Calculated properties

With r2SCAN+rVV10, we obtain for ErO5SbZr [Pcca, #54] (remark: 4f moments left out) a magnetic moment of 0.00 μB/formula unit.
With PBEsol+SOC, we obtain for CaNi2Sn2O7 [I4/mmm] (remark: not the ground state) a net moment of 3.70 μB/formula unit.
Calculations on Sr5PtBi3 [P63/mcm] with r2SCAN+rVV10 (remark: the magnetic order is undecided) yield a net magnetic moment per formula unit of 0.29 μB.
With HISS, we obtain for AmBr2 [P21/c, #14] (remark: another spin order may be lower) a total magnetic moment per formula unit of 7.00 μB.
With DFT (PBE), we obtain for CoF6K3 [Fm-3m, #225] (remark: other calculations of this phase find no net moment) a total spin moment per formula unit of 3.99 μB.
With DFT (PBE), we obtain for CoFeNiPt [Pmmm, #47] a total spin moment of 5.74 μB/formula unit.
With r2SCAN meta-GGA, we obtain for LaMn4B4 [P2/c] a net moment of 0.00 μB/formula unit.
Calculations on Cd2Co3O5 [I-4m2, #119] with DFT (PBEsol) (remark: another spin order may be lower) yield a net magnetic moment of 8.36 μB/formula unit.
With PBE+U, we obtain for Mn2Na2O7Sb2 [P-3m1, #164] (remark: another spin order may be lower) a net moment of 8.00 μB/formula unit.
With HSE06 hybrid DFT, we obtain for MgS2Zn [P-4m2, #115] a magnetic moment of 0.00 μB per formula unit.
Calculations on AlHf2N4Ta [P63mc, #186] with r2SCAN meta-GGA yield a net moment of 0.00 μB per formula unit.
Calculations on Na4O5Se [P-1, #2] with r2SCAN meta-GGA yield a total spin moment per formula unit of 0.00 μB.
With r2SCAN meta-GGA, we obtain for Tl2Ba3O4 [R-3m] a net moment per formula unit of 0.00 μB.
With r2SCAN+rVV10, we obtain for 2H-AlAuO2 [P63/mmc, #194] a magnetic moment of 0.00 μB per formula unit.
Calculations on F6Li2V [C2/m, #12] with r2SCAN meta-GGA (remark: the magnetic order is undecided) yield a magnetic moment per formula unit of 1.00 μB.
Calculations on O4SnW [Ama2, #40] with r2SCAN meta-GGA yield a magnetic moment of 0.00 μB per formula unit.
Calculations on BaSr4O5 [R-3m] with r2SCAN+rVV10 yield a total magnetic moment of 0.00 μB/formula unit.
Calculations on Cs3Pb2CuF9 [C2/m] with r2SCAN meta-GGA yield a net moment of 0.00 μB/formula unit.
With HSE06 hybrid DFT, we obtain for TaNS2F6 [R-3] a total magnetic moment of 0.00 μB/formula unit.
With vdW-DF-C09, we obtain for BiCrO3 [R3c, #161] (remark: not the ground state) a net moment per formula unit of 3.0 μB.
Calculations on BiLaY [P4/nmm, #129] with r2SCAN meta-GGA yield a total magnetic moment per formula unit of 0.15 μB.
With HSE06+D3, we obtain for As2GaK3 [Ibam, #72] a total magnetic moment per formula unit of 0.00 μB.
Calculations on In3O3Sc [R-3, #148] with r2SCAN meta-GGA yield a magnetic moment per formula unit of 0.00 μB.
With PBE+U, we obtain for RuCrO4 [Pc] a total magnetic moment of 0.00 μB/formula unit.
With r2SCAN+rVV10, we obtain for ZnZrTe [P4/nmm] (remark: the magnetic order is undecided) a net moment per formula unit of 0.38 μB.
With r2SCAN meta-GGA, we obtain for Na4AgSn4 [I41/a] a net moment of 0.00 μB/formula unit.
With r2SCAN+rVV10, we obtain for scheelite-type BiNaO8W2 [I-4, #82] a magnetic moment of 0.00 μB/formula unit.
With r2SCAN meta-GGA, we obtain for F10K2OV2 [P2/c, #13] a net moment per formula unit of 0.00 μB.
With HSE06 hybrid DFT, we obtain for YCrO3 [Pnma] (remark: not the ground state) a net moment of 3.0 μB/formula unit.
Calculations on AuK3S2 [Ibam, #72] with r2SCAN+rVV10 yield a net moment per formula unit of 0.00 μB.
With PBEsol+SOC, we obtain for Gd2O2Te [I4/mmm, #139] (remark: other calculations of this phase find no net moment) a net magnetic moment of 13.90 μB/formula unit.
With r2SCAN meta-GGA, we obtain for F7In2K [Cmmm, #65] a net magnetic moment of 0.00 μB per formula unit.